First-principles data

KNaTaNbO₆ (Pmmm) was studied in PBEsol, where its volume of the unit cell equals 124.1 Å³, its number of formula units Z equals 1 and its volume per atom equals 12.41 Å³.
V4MnFe3 (Im-3m) was studied in r2SCAN, where its volume of the unit cell equals 208.2 Å³, its number of atoms in the cell equals 16 and its volume per atom equals 13.01 Å³.
Y2AsSb (P-3m1) was studied in PBEsol, where its volume of the unit cell equals 425.2 Å³, its number of atoms in the cell equals 16 and its volume per atom equals 26.58 Å³.
Y₃RuIn₃Ge₂ (P6̄2m) was studied in r2SCAN, where its volume of the unit cell equals 199.1 Å³ and its number of atoms in the cell equals 9.
Within LDA, LaNiGe3 (I4mm) is found to have a volume of the unit cell of 178.9 Å³ and a number of formula units Z of 2.
4H-Cu (P63/mmc) was studied in PBEsol, where its volume of the unit cell (4 atoms) equals 45.43 Å³.
Within PBE+D3(BJ), wurtzite CdTe is found to have a volume of the unit cell (Z = 2) of 139.7 Å³.
Within LDA, BAs (P6̄m2) is found to have a volume of the unit cell (Z = 2) of 70.38 Å³.
Within MACE-MPA-0+D3(BJ) (machine-learned potential), Na₂Al₂OSe₃ (C2) is found to have a volume of the unit cell of 341.3 Å³ and a number of atoms in the cell of 16.
Within r2SCAN, V₆Sn₂O (P3̄m1) is found to have a volume of the unit cell of 125.9 Å³ and a number of formula units Z of 1.
Within HSE06, LaNi₄Cu (F4̄3m) is found to have a volume of the unit cell of 339.7 Å³ and a number of atoms in the cell of 24.
Lu₂Co₃Si (P6₃/mmc) was studied in r2SCAN, where its volume of the unit cell (12 atoms) equals 178.7 Å³ and its volume per atom equals 14.89 Å³.
Within r2SCAN, ScAgSe₂ (P3m1) is found to have a volume of the unit cell of 95.31 Å³ and a number of formula units Z of 1.
Within MS2, Li₂PbPBi (P4mm) is found to have a volume of the unit cell (Z = 1) of 119.8 Å³.
Within PBEsol, Ta5Pd (Cmmm) is found to have a volume of the unit cell (12 atoms) of 204.8 Å³ and a volume per atom of 17.07 Å³.
Within PBE, GdMgN2 (R-3m) is found to have a volume of the unit cell (hexagonal axes, Z = 3) of 158.8 Å³ and a volume per atom of 13.23 Å³.
Within MACE-MPA-0 (machine-learned potential), anatase-type ZrO₂ (I4₁/amd) is found to have a volume of the unit cell (12 atoms) of 179.9 Å³ and a volume per atom of 14.99 Å³.
Within SevenNet-l3i5 (machine-learned potential), InCl (Cmcm) is found to have a volume of the unit cell of 246.8 Å³ and a number of atoms in the cell of 8.
Within r2SCAN, W₇Al₂ (P3̄m1) is found to have a volume of the unit cell (Z = 1) of 140.7 Å³ and a volume per atom of 15.63 Å³.
Within r2SCAN, MgCd₄STe₄ (Cm) is found to have a volume of the unit cell of 654.4 Å³ and a number of formula units Z of 2.
Sr2Zn4InGe3 (P-4m2) was studied in r2SCAN, where its volume of the unit cell equals 209.6 Å³ and its number of atoms in the cell equals 10.
V₃Ta₂Al (P4/mmm) was studied in r2SCAN, where its volume of the unit cell equals 91.44 Å³ and its number of atoms in the cell equals 6.
ScRhAu₄ (C2/m) was studied in r2SCAN, where its volume of the unit cell equals 203.9 Å³ and its number of atoms in the cell equals 12.
Zr₂Nb₂Rh (I4/mmm) was studied in PBEsol, where its volume of the unit cell equals 181.2 Å³ and its number of formula units Z equals 2.
Within r2SCAN+rVV10, La₄Bi₃ (I4̄3d) is found to have a volume of the unit cell (Z = 4) of 958.4 Å³ and a volume per atom of 34.23 Å³.
Cs₂BiF₆ (P3̄m1) was studied in r2SCAN, where its volume of the unit cell (Z = 1) equals 183.9 Å³ and its volume per atom equals 20.43 Å³.
Within EAM (force field), FeCu₂Au (R3̄m) is found to have a volume of the unit cell (hexagonal axes, 12 atoms) of 161.7 Å³ and a volume per atom of 13.48 Å³.
Sc₅SiS₄ (I4/m) was studied in PET-MAD-S 1.6 (machine-learned potential), where its volume of the unit cell equals 366.8 Å³, its number of atoms in the cell equals 20 and its volume per atom equals 18.34 Å³.
MnP-type NiGe was studied in r2SCAN, where its volume of the unit cell equals 106.2 Å³ and its number of atoms in the cell equals 8.
Within LDA, γ-LiAlO₂ is found to have a volume of the unit cell (16 atoms) of 161.7 Å³.
Within PBE, Si₂CGe (P3m1) is found to have a volume of the unit cell of 62.22 Å³ and a number of formula units Z of 1.
InGaSSe (R3m) was studied in PBE+D3(BJ), where its volume of the unit cell (hexagonal axes) equals 303.2 Å³, its number of atoms in the cell equals 12 and its volume per atom equals 25.27 Å³.